Computed values

## trimagnesium diantimonide (space group P-3m1, trigonal), Fe_{Mg} center, defect at 2d (1/3, 2/3, 0.37), optimal synthesis conditions for its formation
r2SCAN+rVV10 with HSE06 band edges results
remark: further charges may be stable
charge-state +1 formation energy (EF at the VB maximum): 1.04 eV
charge-state 0 formation energy (EF at the VB maximum): 1.12 eV
charge-state -1 formation energy (EF at the VB maximum): 1.64 eV

## K3Y3PuS8 (space group R-3m)
r2SCAN+rVV10 results
magnitude of the Pu spin magnetic moment with spin-orbit coupling: 3.79 Bohr magnetons
total spin magnetic moment with spin-orbit coupling: 3.85 μB per formula unit

## C18H17NO3S (space group P-1, triclinic)
r2SCAN+rVV10 results
n-type DOS effective mass: 6.3 m_e
effective density of states at the conduction band edge at 300 K: 3.9e+20 cm⁻³
splitting between the lowest and second-lowest conduction bands: 0.01 eV
effective mass (holes): 7.1 m_e
density of states effective mass of holes: 6.6 m_e
Nv at 300 K: 4.2e+20 cm⁻³

## CaCu3HfTc3O12 (space group R-3)
HSE results
maximum on-site magnetic moment: 1.71 Bohr magnetons
μ0M: 0.32 T

## LiTiPdAl (space group F-43m, cubic)
PET-OMAD-S (machine-learned potential) results
lowest zone-center optical phonon frequency (negative if imaginary): 196.6 cm-1
isotropic average of the lattice thermal conductivity tensor at 300 K: 9.888 W/m·K
average κL at 300 K (isotopically pure): 10.37 W/m·K

## C4O8N8Cl4 (space group P21/c)
r2SCAN+rVV10 results
number of electrons in occupied 3p states per Cl atom: 4.8
occupied Cl 3p band centre relative to the VBM: -2.99 eV

## AuTa in contact with amorphous HfO2
r²SCAN results
remark: a learned potential made the glass
Φm of the separated electrode: 4.33 eV
work per unit area to separate the interface without relaxation: 1.71 J/m2

## Na(CH4ON2)Cl·H2O (space group C2, monoclinic)
r2SCAN and r2SCAN+rVV10 results
total (electronic + ionic) dielectric constant: 4.3

## Ca2LaAlO (space group P4/mmm, tetragonal)
r²SCAN results
theoretical band gap: 0.00 eV

## La2Cu4InSn3 (space group P-4m2, tetragonal)
r²SCAN results
volume-normalized absorption cross section of a small nanosphere in water (400–700 nm): 16 μm²/μm³
volume-normalized absorption cross section of a small nanosphere in water (700–1350 nm): 7.5 μm²/μm³

## Mg6Cu2Zn (space group Immm, orthorhombic)
r²SCAN results
density: 3.36 g/cm³
energy above the lowest-energy combination of other phases: 36 meV/atom
cohesive energy: 2.23 eV per atom
DOS at EF: 0.34 per eV per atom

## Sr2SSe (space group P4/mmm), -1.5% biaxial strain in the (110) plane
optB86b-vdW results
cell volume per atom: 28.0 Å3/atom